Calculated properties

6H-SiC(000-1)–ScB2 interface | r2SCAN with HSE06 band edges (remark: this method failed its lab check) | n-SBH 0.77 eV | p-SBH 2.14 eV
β-Ga2O3, Mg-Ge pair (Mg_Ga–Ge_Ga) | PBE0 | complex binding energy for (Ge_Ga-Mg_Ga)⁺ formed from Ge_Ga⁺ + Mg_Ga⁰ (energy released on pairing) 0.16 eV | complex binding energy for (Ge_Ga-Mg_Ga)⁰ formed from Ge_Ga⁺ + Mg_Ga⁻ (energy released on pairing) 0.48 eV
intermetallic Ca3PdCu8 (R3m) | r2SCAN | density of electronic states at εF 0.40 per eV per atom
ZnAlAsS (R3m), bands: hse06, direction: fastest, kelvin: 300, field: 100, length: 50 | ensemble Monte Carlo (on r2SCAN's valleys corrected by HSE06) | maximum electron drift velocity 1.59 10⁷ cm/s | field required for 90% of maximum electron velocity 33 kV/cm | field strength at which the electron drift velocity vd peaks 47 kV/cm | percentage fall in electron velocity from its maximum on doubling the field 25 % | electron drift velocity vd at E = 100 kV/cm 1.17 10⁷ cm/s | electron ⟨E⟩ at 100 kV/cm 0.452 eV
Zn4TeSe2S (I-42m) | r2SCAN | phonon cutoff frequency 312 cm^-1 | ωLO,max at Γ 312 cm^-1 | average phonon frequency 160 cm^-1 | Debye characteristic temperature from the first moment of the phonon spectrum 307 K | widest phononic band gap 54 cm^-1 | E_ZPE 29.8 meV per atom
P-6m2 TaN(10-10) on F-43m AlAs(110) | r2SCAN+rVV10 (remark: this method failed a lab check: work of separation) | work of separation per unit area 0.910 J/m2
WNbS2Se2 (R3m) | rev-vdW-DF2 (remark: doubtful: it includes the strain energy of another functional's geometry) | formation energy -0.88 eV per atom
CaMn2AsN (Cmcm) | r2SCAN | single-crystal elastic constant C11 141 GPa | single-crystal elastic constant C12 34.0 GPa | single-crystal elastic constant C13 47.0 GPa | single-crystal elastic constant C22 120 GPa | single-crystal elastic constant C23 41.6 GPa | single-crystal elastic constant C33 164 GPa
Ca2ZrSnN4 (P2/m), at 4 GPa | HSE12s | mean atomic volume 12.7 Å3/atom
ordered MoTe1.5Se0.5 (Pm) | HSE06 | calculated Eg 1.22 eV
RbOCN (Ima2) | r2SCAN shifted to the HSE06 gap | refractive index in the long-wavelength limit 1.58 | high-frequency dielectric constant 2.49 | optical constant n at 589 nm 1.59 | birefringence in the long-wavelength limit 0.175 | Δn(589 nm) 0.185 | Abbe's number 55
H8Si12C4O23F2 (P1) | r2SCAN | net spin moment 0.00 μ_B/atom